DFT results

Q: What does r2SCAN+rVV10 give for SrEuH2I2 in P4mm, no. 99?
A: The formation energy relative to the convex hull is 3 meV atom⁻¹, the cohesive energy of the solid is 3.35 eV atom⁻¹, the mass density is 5.43 g/cm3 and the DFT+SOC formation energy is -1.352 eV atom⁻¹.

Task: estimate the r2SCAN+rVV10 result for Fr2LiGdAt6 in Fm-3m, no. 225.
Answer: formation energy relative to the convex hull 5 meV atom⁻¹, mass density 6.74 g/cm3 and DFT+SOC formation energy -1.275 eV atom⁻¹

Q: What does r2SCAN+rVV10 give for C5H6N6S4 in P-1?
A: The formation energy relative to the convex hull is 240 meV atom⁻¹, the cohesive energy of the solid is 4.39 eV atom⁻¹ and the mass density is 1.88 g/cm3.

Task: estimate the r2SCAN result for Ru(TeO3)2 in P21/c, no. 14.
Answer: formation energy relative to the convex hull 39 meV atom⁻¹, cohesive energy of the solid 4.16 eV atom⁻¹, mass density 5.13 g/cm3 and DFT+SOC formation energy -1.052 eV atom⁻¹